DFT results

Formula, Symmetry, System, Theory, Remark, Result
ZnNi₃O₇ (zinc nickel oxide), "R3̄, #148", at 600 kelvin, r²SCAN+U, -, lattice thermal conductivity along the a axis within a single 100 nm grain 11 W m⁻¹ K⁻¹; lattice contribution to the thermal conductivity along b within one grain of size 100 nm 11 W m⁻¹ K⁻¹; lattice thermal conductivity along the c axis within a single 100 nm grain 2.1 W m⁻¹ K⁻¹
P4/nmm NdOBr(001) grown on Pnnm FeP₂(101), -, -, r²SCAN+rVV10, -, W_sep 0.34 J/m²; shortest nearest-neighbor distance across the interface 3.06 Å; interface dipole -0.49 eV
scheelite LiGdF₄, -, -, r²SCAN+rVV10, -, ΔHf -4.03 eV atom⁻¹
a-ZrO₂ with an AuIr metal gate, -, -, r²SCAN, a learned potential made the glass; this method failed a lab check: effective work function on HfO₂, metal gate effective work function 4.73 eV
HfCrP (hafnium chromium phosphide), "Pnma, #62", "neutral P-site vacancy, P-rich growth conditions", r²SCAN, -, E_form 4.56 eV
K₂Pt(CN)₄Cl₂, "P2₁/c, #14", -, r²SCAN, -, energy above the convex hull 360 meV per atom; crystal binding energy relative to isolated atoms 4.92 eV atom⁻¹; ρ 2.84 g/cm^3; formation energy E_f calculated with spin–orbit coupling (SOC) -0.337 eV atom⁻¹
Mo₉O₂₆ (molybdenum oxide), "P2/c, #13", -, r²SCAN+U, the magnetic order is undecided, magnetization M 0.00 μB/atom
schafarzikite-type MgSb₂O₄, -, -, HSE, -, "calculated smallest direct band-gap energy Eg,dir 3.42 eV; calculated Eg^SOC 3.40 eV"
Im3̄m Li(100) grown on P4/mmm FePd(001), -, -, r²SCAN+rVV10, -, W_sep 2.42 J/m²; shortest nearest-neighbor distance across the interface 2.56 Å; ΔΦ (Li relative to FePd) -1.61 eV
BaZnF4, Pnma, -, r²SCAN, -, magnitude of the Zn quadrupole coupling constant 12.2 MHz; maximum zinc nuclear quadrupole resonance (NQR) frequency 3.27 MHz
Ag₉Ge₂O₈I, "C2/m, #12", -, r²SCAN+D3(BJ)-ATM+SOC, -, density of electronic states g(E) within roughly 0.4 eV on either side of the Fermi level 0.211 states/eV per atom
Sr₂Bi₂O₅ (strontium bismuth oxide), "Pnma, #62", using the r²SCAN-relaxed structure, G0W0 from r²SCAN, -, "calculated smallest direct band-gap energy Eg,dir 4.07 eV"
C₄₂H₂₂N₈O₂, "C2, #5", -, r²SCAN+rVV10, -, volume per atom 10.8 A^3/atom
Mg₃WN₃ (magnesium tungsten nitride), "Cmcm, #63", -, r²SCAN, -, Vzz(W) -72.7 ×10²¹ V/m²; W quadrupolar asymmetry parameter ηQ 0.44
Mn₅Rh₆As (manganese rhodium arsenide), "Immm, #71", -, r²SCAN, -, ΔHf -0.49 eV atom⁻¹
C₅H₆AgNO₃, "P2₁/c, #14", -, r²SCAN+rVV10 shifted to the HSE06 gap, -, absorption threshold for vertical transitions at α = 1 μm⁻¹ 4.96 eV; calculated absorption onset energy minus bandgap 0.10 eV; absorption threshold for vertical transitions at α = 10 μm⁻¹ 5.66 eV; α_dir(589 nm) 0.00 per μm; theoretical maximum power conversion efficiency of a 0.5 μm thick solar cell from direct absorption 0.0 %
Y6As2P3Se, C2/m, -, r²SCAN, -, unscreened Drude plasma frequency ħω_p 3.37 eV; smallest principal Drude plasma energy ħω_p 3.28 eV; energy of the lowest plasmon mode 1.00 eV; photon-energy span of the clear window above the plasmon 0.43 eV; total solar absorptance of an opaque surface 65 %; T_lum (film thickness 10 nm) 44 %
In₃AlSb₄ (indium aluminum antimonide), "P4̄3m, #215", -, r²SCAN, -, ΔHf -0.24 eV atom⁻¹
CaCuGa₆ intermetallic, "P4/mmm, #123", -, MACE-MPA-0 (machine-learned potential), without LO-TO splitting, maximum zone-center phonon frequency (no LO-TO splitting) 235 cm^-1
I4/mmm In(110) on C2/m HgCdO2(100), -, -, r²SCAN+rVV10, this method failed a lab check: work of separation, W_sep 0.917 J/m²
Ca2ThNpN4, P2/m, -, r²SCAN, -, volume per atom 16.1 A^3/atom
Ca6La14BeSn7O42, P1, -, HSE, -, ΔHf -2.88 eV atom⁻¹
Pnma NiGe(101) on Fm-3m CaF2(111), -, -, r²SCAN+rVV10, -, shortest nearest-neighbor distance across the interface 2.25 Å; interface dipole 0.73 eV
AgGaAl₄ intermetallic, "P2₁/m, #11", -, r²SCAN, -, real part of the relative permittivity at 633 nm -39; imaginary part of the dielectric function at 633 nm 27
ScIn₂AlN₄ (scandium indium aluminum nitride), "Cmmm, #65", at 6 gigapascals, r²SCAN, -, lowest optical phonon frequency at Γ (imaginary shown as negative) 120.7 cm^-1
Rb2NaLiS2, Ibam, -, r²SCAN+rVV10, -, energy above the convex hull 11 meV per atom; crystal binding energy relative to isolated atoms 3.10 eV atom⁻¹; ρ 2.91 g/cm^3
ZrTiZnAl, P4mm, -, r²SCAN, -, occupation n_3p per Al atom 2.4; occupied Al 3p band center relative to the Fermi level -2.92 eV
Gd3MnAlS7, P63, -, r²SCAN, -, nearest-neighbour bond length d(Al–S) 2.23 Å; nearest-neighbour bond length d(Mn–S) 2.50 Å; nearest-neighbour bond length d(Gd–S) 2.78 Å
Sr₂Sc₂Sn₂O (strontium scandium tin oxide), "I4/mmm, #139", -, Boltzmann equation in r²SCAN, -, "r2SCAN BTE coherent share of κ_lat at 300 K 3.51 %; mean ratio of phonon line width to phonon frequency at 300 K (DFT-BTE, r2SCAN) 3.14 %"
CdTh2N2Se2, P42/nmc, -, r²SCAN, -, nearest-neighbour bond length d(Th–N) 2.33 Å; nearest-neighbour bond length d(Cd–Se) 2.68 Å
Ge₄Si₁₁C, "Pm, #6", "neutral Si-site vacancy (site 6 of 11), supercell size: 32 atoms", GGA-PBEsol, -, density of electronic states g(E) within roughly 0.4 eV on either side of the Fermi level 0.159 states/eV per atom
MgZn₅Te₆ (magnesium zinc telluride), "P3m1, #156", "Ga atom occupying a Zn lattice site (site 2 of 5), 1 in every 15 substituted", DFT-LDA, -, calculated energy of the lowest unoccupied state relative to the highest occupied state 0.000 eV